DFT results

- PbSn3Te2Se2 (space group Cmmm): WC bulk modulus 52 GPa
- BiH4Cl (space group P2_1/m): r2SCAN+rVV10 calculated least direct gap 0.57 eV, calculated band gap with spin-orbit coupling 0.00 eV